DFT results

RuScGe (space group P$\bar{6}$2m, #189) by r2SCAN -> rms Fermi velocity √⟨v_F²⟩ 0.41 ×10⁶ m/s, ω$_{log}$ 15 meV, Allen–Dynes root-mean-square phonon frequency ω$_2$ 19 meV, λ⟨ω²⟩ 130 meV², phonon energy at 50% of the integrated e-ph coupling strength λ 14 meV, energy of the highest-frequency phonon mode 40 meV
SnRhAgS$_4$ (space group Imma, #74), temperature: 300 K by r2SCAN -> median free path ℓ of the phonons that carry heat 69 nm, median v$_g$ (heat carriers) 2.3 km s⁻¹, median τ of heat-carrying phonons 26 ps
BiPd$_4$Sb (space group C2/m, #12) by r2SCAN -> 4d orbital population per Pd atom (occupied states) 9.4, mean energy of the filled palladium 4d states measured from the Fermi level -2.81 eV, 6s orbital population per Bi atom (occupied states) 1.8, mean energy of the filled bismuth 6s states measured from the Fermi level -11.09 eV, 6p orbital population per Bi atom (occupied states) 3.1, mean energy of the filled bismuth 6p states measured from the Fermi level -3.90 eV
Mn$_8$Zr$_3$Hf (space group R3m, #160) by r2SCAN -> 5d orbital population per Hf atom (occupied states) 3.2, mean energy of the filled hafnium 5d states measured from the Fermi level -1.84 eV, 4d orbital population per Zr atom (occupied states) 3.3, mean energy of the filled zirconium 4d states measured from the Fermi level -1.73 eV, 3d orbital population per Mn atom (occupied states) 5.7, mean energy of the filled manganese 3d states measured from the Fermi level -2.76 eV
SrNi2As2 (space group I4/mmm), (101) surface, ending in As over Ni by r2SCAN -> workfunction 4.40 eV
KZnPuTe3 (space group Cmcm) by r2SCAN+rVV10 -> hull distance 9 meV atom⁻¹, cohesive energy 3.44 eV per atom, mass density 6.06 g cm⁻³, formation energy E$_f$ calculated with spin–orbit coupling (SOC) -1.118 eV per atom
GaNi$_2$La$_2$ (space group C2/c, #15) by r2SCAN -> average volume per atom 20.4 A^3/atom
NiRh3Ga2 (space group P4/mmm) by r2SCAN -> width of the photon-energy range with hyperbolic dispersion 0.00 eV, mean imaginary part of the interband dielectric function from 800 to 2500 nm 27
Cu2CdSnTe4 (space group I-42m), Cu on Cd's site by HSE06 -> acceptor ionization energy (0/−1) 0.04 eV, (0/−1) CTL below the CBM 0.67 eV
Ga$_2$InZr$_2$ (space group P4/mbm, #127) by r2SCAN -> ΔE$_f$ -0.58 eV per atom
Cd$_4$MgS$_5$ (space group I$\bar{4}$, #82), vacancy on the S sublattice, multiplicity 2, Wyckoff letter c, fractional position 0, 0.5, 0.25 by r2SCAN+rVV10 with HSE06 band edges -> emission bandwidth at room temperature for hole capture by a center of charge +1 0.57 eV
Sc3BBi (space group Cmmm) by r2SCAN -> g(E$_F$) 0.47 per eV per atom